Compound, Space group, Functional, Result
TlErF4, Cmcm, r2SCAN, unit cell volume (24 atoms) 471.1 Å³
RbCd4As3, R-3m, LDA, "conventional cell volume (hexagonal axes, 24 atoms) 606.6 Å³"
ZnAs, Pbca, BLYP+D3, volume of the conventional unit cell 325.6 Å³; number of formula units Z 8
C15H14BrN, Cc, r²SCAN+rVV10, volume of the unit cell (124 atoms) 1235 Å³
GaNi6W, P4/mmm, r2SCAN, cell volume V (Z = 1) 90.82 Å³
Sn4SiGe5, Imm2, GFN1-xTB (tight binding), volume of the conventional unit cell 544.3 Å³; number of formula units Z 2
AlWO4, Cmmm, SCAN, unit cell volume (12 atoms) 117.9 Å³; volume per atom 9.828 Å³
SnCd2GeAs4, P1, PET-OMat-S (machine-learned potential), conventional cell volume 452.5 Å³; number of atoms in the cell 16
A15 V3Ge, Pm-3n, PBEsol, unit-cell volume (8 atoms) 105.0 Å³; volume per atom 13.13 Å³
Ga7P2As5, R3m, r²SCAN+D3(BJ)-ATM, "cell volume V (hexagonal axes, Z = 3) 914.2 Å³"
Ni3RuCu3Mo, Pmm2, PBEsol, unit cell volume (8 atoms) 94.62 Å³
NiPt2Hf, P4/mmm, PBEsol, cell volume V (Z = 1) 59.21 Å³
Na3Np3PuS8, R-3m, r2SCAN, "unit cell volume (hexagonal axes, 45 atoms) 1139 Å³"
ThNa2Sb2, P-3m1, SevenNet-0 (machine-learned potential), unit cell volume (5 atoms) 159.3 Å³
wolframite-type scandium tantalate, -, r2SCAN, volume of the unit cell (Z = 2) 140.7 Å³
As2PoTe2, P21/c, r²SCAN+rVV10, cell volume (Z = 4) 627.6 Å³; volume per atom 31.38 Å³
LaZnIn, P63mc, r2SCAN, volume of the conventional unit cell (6 atoms) 154.7 Å³
Er2C3O9, I213, r2SCAN, cell volume (Z = 4) 737.0 Å³
Rh4Fe3Sc, Im-3m, r2SCAN, unit cell volume 225.1 Å³; number of atoms in the cell 16; volume per atom 14.07 Å³
Ni4SrO8, R-3m, r²SCAN+U, "unit-cell volume (hexagonal axes, 39 atoms) 498.4 Å³"
Pd4Se3S5, P3m1, r²SCAN+D3(BJ), unit cell volume 218.4 Å³; number of atoms in the cell 12
In2PAs, P3m1, PET-OMAD-S (machine-learned potential), volume of the conventional unit cell 107.2 Å³; number of formula units Z 1; volume per atom 26.80 Å³
SiGe, Cm, LDA, unit cell volume 329.6 Å³; number of atoms in the cell 16
delta-tungsten mononitride, -, PBEsol, unit-cell volume 20.08 Å³; number of formula units Z 1
V2CrLi3O6, C2/m, r²SCAN+U, unit cell volume 213.1 Å³; number of formula units Z 2
hcp indium, P63/mmc, optPBE-vdW, volume of the conventional unit cell (2 atoms) 56.90 Å³
Zn5HgS6, P3m1, Stillinger-Weber (force field), unit cell volume 247.5 Å³; number of formula units Z 1
Fe5Ti4Zr, P4/mmm, r2SCAN, unit cell volume (10 atoms) 132.8 Å³
Ag2Ca3Si, P4/mmm, LDA, volume of the conventional unit cell 133.3 Å³; number of atoms in the cell 6
CuAl, Cmme, HSE06, unit cell volume 217.4 Å³; number of atoms in the cell 16; volume per atom 13.59 Å³
PtRh2Y3, P4/mmm, r²SCAN+SOC, unit cell volume (Z = 1) 121.9 Å³
Ag8Ge, I4/mmm, PBEsol, volume of the conventional unit cell 300.5 Å³; number of atoms in the cell 18